Calculated properties

## Si₃Ge in C2/m, #12
HISS results
calculated band gap: 1.06 eV

## sulvanite-type copper vanadium telluride
GW (G₀W₀@r²SCAN) results
calculated band gap: 1.17 eV

## TiVMoRh in F-43m
DFT-r2SCAN results
calculated band gap: 0.00 eV

## ZnMnSi₂O₆ in C2/c, #15
DFT-HSE06 results
calculated band gap: 4.00 eV

## zinc hafnium oxide ZnHfO₃ in R3̄c, #167
DFT-HSE06 results
calculated band gap: 5.25 eV

## Au3Zn in I4/mmm
DFT-HSE06 results
calculated band gap: 0.00 eV

## CaSi₄O₄ in I4₁/amd, #141
B1WC results
calculated band gap: 1.77 eV

## AgPbSF in P4/nmm, #129
DFT-r2SCAN results
calculated band gap: 1.65 eV

## titanium molybdenum niobium oxide TiMoNbO₆ in P3̄1c, #163
DFT-HSE06 results
remark: not the ground state
calculated band gap: 1.33 eV

## YZrSbO₆ in P312, #149
HSE12 results
calculated band gap: 5.60 eV

## cadmium zinc titanium oxide CdZn₁₅Ti₁₆O₄₈ in R3, #146
r²SCANh results
calculated band gap: 4.21 eV

## La₂(SeO₃)₃ (lanthanum selenite) in Pnma, #62
DFT-HSE06 results
calculated band gap: 5.05 eV